First-principles data

1. Hg1 O6 Pd3 [Cmmm]: r2SCAN cell volume 233.6 Å³, number of formula units Z 2
2. HfNb2C2 [R-3m]: LDA cell volume V (hexagonal axes) 193.9 Å³, number of formula units Z 3
3. Nb1 Ta2 W3 [Cmmm]: MACE-MPA-0 (machine-learned potential) unit cell volume (Z = 2) 204.0 Å³
4. As1 Cr1 Se1 [P213]: r2SCAN volume of the unit cell 229.9 Å³, number of atoms in the cell 12, volume per atom 19.16 Å³